Computed values

We ran r²SCAN with HSE06 band edges on the amorphous ZrO2/Ir interface (remark: a learned potential made the glass; doubtful) and found that its Φ_Bp is 3.106 eV. We ran r²SCAN with HSE06 band edges on the amorphous HfO2/Ba3Tl interface (remark: a learned potential made the glass; doubtful) and found that its Φ_Bp is 4.572 eV. We ran r²SCAN+rVV10 with HSE06 band edges on Pm-3m NiAl(110) on a P21/m Bi2In4S9(001) substrate (remark: this method failed a lab check: a barrier's change between two metals on one substrate) and found that its Φ_Bp is 1.88 eV. When an amorphous Sc0.8Hf0.2O0.97N0.42/4H-SiC stack is calculated with r²SCAN with hybrid band edges (remark: a learned potential made the glass), the barrier height for holes going from 4H-SiC to Sc0.8Hf0.2O0.97N0.42 is 0.911 eV. We ran r²SCAN with hybrid band edges on an amorphous Ga0.7Ta0.3O1.8/GaN stack (remark: a learned potential made the glass) and found that its barrier height for holes going from GaN to Ga0.7Ta0.3O1.8 is 1.215 eV. When the 1L-PbI2/Cu(110) interface is calculated with r²SCAN+rVV10 with HSE06 band edges (remark: this method failed a lab check: a barrier's change between two contacts, against spectra), the Φ_Bp is 2.791 eV. We ran r²SCAN with hybrid band edges on an amorphous HfMgO3/GaN stack (remark: a learned potential made the glass) and found that its barrier height for holes going from GaN to HfMgO3 is 1.264 eV. When the amorphous ZrO2/crystalline Ru3Pb interface is calculated with r²SCAN with HSE06 band edges (remark: a learned potential made the glass; doubtful), the Φ_Bp is 3.467 eV. We ran r²SCAN with HSE06 band edges on the amorphous ZrO2/largely disordered Ir3Pb interface (remark: a learned potential made the glass; doubtful) and found that its Φ_Bp is 3.244 eV. When Fe3Zr on amorphous ZrO2 is calculated with r²SCAN with HSE06 band edges (remark: a learned potential made the glass; doubtful), the Φ_Bp is 4.123 eV. We ran r²SCAN with HSE06 band edges on LaW on amorphous ZrO2 (remark: a learned potential made the glass; doubtful) and found that its Φ_Bp is 4.39 eV. When the amorphous Al2O3/crystalline Ir interface is calculated with r²SCAN with HSE06 band edges (remark: a learned potential made the glass; doubtful), the Φ_Bp is 3.227 eV. We ran r²SCAN with HSE06 band edges on the amorphous HfO2/crystalline Ti3VN4 interface (remark: a learned potential made the glass; doubtful) and found that its Φ_Bp is 4.199 eV.